Calculated properties

When MgTe$_{8}$ (space group P1) is calculated with r2SCAN+rVV10, the theoretical lowest direct bandgap is 0.62 eV.
When CuP$_{3}$O$_{9}$ (space group Cc) is calculated with HSE06, the theoretical lowest direct bandgap is 2.43 eV.
We ran HSE06 on SrAcNpN4 (space group I4mm) and found that its theoretical lowest direct bandgap is 1.59 eV, its theoretical fundamental gap including spin–orbit effects is 0.80 eV and its theoretical min. direct gap (incl. SOC) is 1.09 eV.
When InYNa$_{2}$Br$_{6}$ (space group R3) is calculated with HSE06, the theoretical lowest direct bandgap is 4.16 eV and the theoretical fundamental gap including spin–orbit effects is 4.00 eV.
When orthorhombic praseodymium scandate (single point on the r2SCAN geometry) is calculated with mTASK (remark: 4f levels left out), the theoretical lowest direct bandgap is 5.88 eV. In experiments on PrScO3 (Pnma), the band gap is 4.74 eV.
When C9H8MgN2O6 (space group Cc) is calculated with HSE06, the theoretical lowest direct bandgap is 4.53 eV and the theoretical fundamental gap including spin–orbit effects is 4.51 eV.
We ran HSE06 on SrBaGeSi$_{3}$ (space group Pnma) and found that its theoretical lowest direct bandgap is 1.33 eV and its theoretical fundamental gap including spin–orbit effects is 1.20 eV.
We ran HSE06 on TlY(SeO4)2 (space group P-3m1) and found that its theoretical lowest direct bandgap is 5.99 eV, its theoretical fundamental gap including spin–orbit effects is 5.58 eV and its theoretical min. direct gap (incl. SOC) is 5.91 eV.